With DFT (r2SCAN), we obtain for monoclinic zirconium zinc antimonide Zr2ZnSb (space group P21/m, #11) a perceptual lightness L* of 73, an a* value of 0.00, a CIELAB b* (+ yellow, − blue) of 1 and a colour coordinate C* (CIELAB) of 1.